1. AgAu<sub>2</sub>Ni (Cm, No. 8): PBEsol (remark: doubtful) mixing enthalpy with respect to Pmm2 Au<sub>3</sub>Ag and Pmm2 Ni<sub>3</sub>Ag 41.10 meV/atom